DFT results

| compound | space group | functional | electric field gradient V_zz at Cr [×10²¹ V/m²] | quadrupole asymmetry parameter for chromium | magnitude of C_Q(Cr) [MHz] | max. NQR freq. (Cr) [MHz] |
|---|---|---|---|---|---|---|
| CrRh3Zn2 | Cmmm, No. 65 | r²SCAN | 0.49 | 0.03 | 1.76 | 0.881 |